Computed values

Compound & Symmetry & Method & C_abs/V of a small sphere in water (400–700 nm) [μm²/μm³] & C_abs/V of a small sphere in water (700–1350 nm) [μm²/μm³] \\
\hline
MgAgP & P63/mmc & r2SCAN & 9.8 & 2.2 \\